At the HSE06 hybrid DFT level, Mg₂GdAg (I4/mmm, no. 139) shows a volume of the unit cell (Z = 2) of 179.4 Å³.

According to PET-OMAD-S (machine-learned potential), TiNbB₄ (P6/mmm, no. 191) has a volume of the unit cell of 52.35 Å³, a number of atoms in the cell of 6 and a volume per atom of 8.725 Å³.

According to DFT (PBE), CaMgAg (Pnma, no. 62) has a volume of the unit cell (12 atoms) of 303.1 Å³.

At the r2SCAN meta-GGA level, La₃B₁₅H₂ (I4/mmm, no. 139) shows a volume of the unit cell (80 atoms) of 818.4 Å³ and a volume per atom of 10.23 Å³.

At the r2SCAN+rVV10 level, Ni₂SnSb (Pmmn, no. 59) shows a volume of the unit cell (8 atoms) of 134.4 Å³.

At the HSE06 hybrid DFT level, Rh₄NiPtAl₆ (C2/m, no. 12) shows a volume of the unit cell of 315.8 Å³ and a number of atoms in the cell of 24.

According to DFT (PBE), PdF₄ (I4₁md, no. 109) has a volume of the unit cell (Z = 4) of 265.2 Å³.

At the PET-OMat-S (machine-learned potential) level, AlB2-type TaB₂ (P6/mmm, no. 191) shows a volume of the unit cell (Z = 1) of 27.66 Å³ and a volume per atom of 9.221 Å³.